Simulation summary

Crystal, Symmetry, System, Method, Remark, Result
monoclinic Cd8Zn2S2Te5Se3, C2, -, r2SCAN, -, mean distance from Te to its 4 nearest neighbours 2.766 Å; mean distance from Se to its 4 nearest neighbours 2.634 Å
monoclinic Co2TeSeS2, P21, 2/2 SL, r2SCAN, "doubtful: the cells may be in different spin or electronic states, so their differences needn't come from the stated change", mean distance from Te to its 4 nearest neighbours 2.513 Å